Simulation summary

When Lu2Ta3N4 [P63/mmc] is calculated with a learned potential, harmonic, on a structure that the potential relaxed and DFT didn't, the frequency of the softest zone-centre optic mode with a machine-learning interatomic potential (negative when imaginary) is 33 cm^-1, the highest zone-centre mode wavenumber from an ML force field neglecting LO/TO splitting is 661 cm^-1, the phonon ω$_{min}$ over cell-doubling q (ML potential, < 0 if imaginary) is 20 cm^-1, the wavenumber of the largest imaginary mode from a machine-learned force field (written as negative, 0 if absent) is 0 cm^-1, the highest phonon wavenumber calculated with a machine-learning force field is 661 cm^-1 and the first moment of the normalised phonon DOS from a machine-learned potential is 329 cm^-1.
We ran a learned potential, harmonic, on a structure that the potential relaxed and DFT didn't on Hf3Sn [I4/mmm] and found that its frequency of the softest zone-centre optic mode with a machine-learning interatomic potential (negative when imaginary) is 104 cm^-1, its highest zone-centre mode wavenumber from an ML force field neglecting LO/TO splitting is 167 cm^-1, its phonon ω$_{min}$ over cell-doubling q (ML potential, < 0 if imaginary) is 65 cm^-1, its wavenumber of the largest imaginary mode from a machine-learned force field (written as negative, 0 if absent) is 0 cm^-1, its highest phonon wavenumber calculated with a machine-learning force field is 170 cm^-1 and its first moment of the normalised phonon DOS from a machine-learned potential is 114 cm^-1.
When Ta$_4$FeO$_{11}$ [C222$_1$] (element: Fe) is calculated with a learned potential, harmonic, on a structure that the potential relaxed and DFT didn't, the frequency of the softest zone-centre optic mode with a machine-learning interatomic potential (negative when imaginary) is 55 cm^-1, the highest zone-centre mode wavenumber from an ML force field neglecting LO/TO splitting is 945 cm^-1, the phonon ω$_{min}$ over cell-doubling q (ML potential, < 0 if imaginary) is 35 cm^-1, the wavenumber of the largest imaginary mode from a machine-learned force field (written as negative, 0 if absent) is 0 cm^-1, the highest phonon wavenumber calculated with a machine-learning force field is 965 cm^-1 and the first moment of the normalised phonon DOS from a machine-learned potential is 377 cm^-1.
We ran PET-MAD, harmonic, on a structure that the potential relaxed and DFT didn't on HfC$_2$O$_6$ [Pa$\bar{3}$] and found that its frequency of the softest zone-centre optic mode with a machine-learning interatomic potential (negative when imaginary) is 50 cm^-1, its highest zone-centre mode wavenumber from an ML force field neglecting LO/TO splitting is 1565 cm^-1, its phonon ω$_{min}$ over cell-doubling q (ML potential, < 0 if imaginary) is 38 cm^-1, its wavenumber of the largest imaginary mode from a machine-learned force field (written as negative, 0 if absent) is 0 cm^-1, its highest phonon wavenumber calculated with a machine-learning force field is 1601 cm^-1 and its first moment of the normalised phonon DOS from a machine-learned potential is 567 cm^-1.